Computed values

With r2SCAN+rVV10, we obtain for amorphous As28Ge26Se28Te18 (remark: a learned potential made the glass) an average Born effective charge of As of 0.26 e, an average Born effective charge of Ge of 2.06 e, an average Born effective charge of Se of -1.57 e and an average Born effective charge of Te of -0.96 e.
Calculations on Zr4SbAs2P (space group P-6m2, #187) with r2SCAN yield a bulk modulus B of 123 GPa.
With r2SCAN, we obtain for Cu2CdSiSe2S2 (space group C2) a volume of 21 Å³/atom.
With r2SCAN, we obtain for Ni7B3 (space group P6_3mc, #186) an interband ε_2 at 3 eV of 12 and an interband ε_2 at 5 eV of 7.8.
Calculations on Au3CaBa (space group Cmcm, #63) with r2SCAN yield a C44 of 20.1 GPa, a C55 of 26.4 GPa and a C66 of 17.0 GPa.
Calculations on Mn4Ti4N (space group R-3m, #166) (double counting: fixed, bands: r2scan, kelvin: 600) with r2SCAN+DMFT at 600 K with a fixed double counting, paramagnetic yield a charge gap of the paramagnetic DMFT solution of 0.0 eV.
With r2SCAN, we obtain for Mo3V13 (space group Amm2, #38) a N(E_F) of 1.22 per eV per atom.
Calculations on AlK3As2 (space group P-1, #2) with r2SCAN+rVV10 yield a m_e* (13° from [1−1−1]) of 0.26 m_e, an effective electron mass at 19° to the a* axis of 0.27 m_e and a m_e* at 21° from b of 0.28 m_e.
With r2SCAN, we obtain for ZrMnAu6 (space group C2/m) a volume scaling exponent of the magnetic moment of 0.18 and a B of 147 GPa.
Calculations on Ca4Ga4Al2O14 (space group Cm, #8) with HSE06 yield a magnetic moment of 0.0 μ_B/atom.
With r2SCAN, we obtain for Rh2NiCr (space group P4/mmm, #123) a plasma frequency of 6.07 eV, a root-mean-square Fermi velocity of 4.36 ×10⁵ m/s, a product of resistivity and mean free path of 6.27 ×10⁻¹⁶ Ω m², a minimum plasma energy ħω_p of 5.74 eV, a maximum plasma frequency of 6.23 eV and a ρλ product along the best axis of 5.94 ×10⁻¹⁶ Ω m².
Calculations on non-crystalline 62.7SiO2-20.5B2O3-16.9MgO (mol%) with r2SCAN+rVV10 (remark: a learned potential made the glass) yield a compressional wave velocity of 5.42 km s⁻¹ and a v_T of 3.09 km s⁻¹.